Simulation summary

When Ge1 H6 K2 O6 (R-3) is calculated with r2SCAN, the r²SCAN bandgap excluding SOC is 5.05 eV. When KNa2In3I6 (C2/m) is calculated with r2SCAN+rVV10, the number of electrons in occupied 3p states per K atom is 6.0, the occupied K 3p band center relative to the valence band maximum is -13.64 eV, the number of electrons in occupied 5s states per In atom is 2.0, the occupied In 5s band center relative to the valence band maximum is -2.91 eV, the number of electrons in occupied 5p states per In atom is 1.0 and the number of electrons in occupied 5p states per I atom is 5.5. We ran r2SCAN on the neutral yttrium vacancy (V_Y) in Al1 Ge3 Y2 (Pnma) (site 4c at 0.17 0.25 0.41, Y-rich) and found that its defect formation energy without geometry optimisation is 3.14 eV. When C6H4BrNO2 (P-1) (at 1.5 GPa) is calculated with r2SCAN+D3(BJ) (remark: doubtful), the electron band mass is 1.23 m_e.